DFT results

compound  space group  theory  result
cubic Mo3Ga(100)/ferroelectric orthorhombic ZrO2(100)  -  r²SCAN+rVV10  shortest distance across 2.02 Å; interface dipole -0.63 eV
Be2RaSi2O7  Pmn21  DFT (r2SCAN)  distance to the next valence band 0.00 eV
AuKRbP  P21/m  DFT-PBEsol  mean electron mass 0.29 m_e
Zn9Au2Ca3  Immm  DFT (r2SCAN)  interband ε2 (3 eV) 8.6; interband ε2 (5 eV) 4.6